According to r2SCAN meta-GGA, Li2CuNpS4 in P2/m has an energy of formation of -1.27 eV/atom.

At the r2SCAN meta-GGA level, Ra3RhO6 in C2/m shows an energy of formation of -1.98 eV/atom.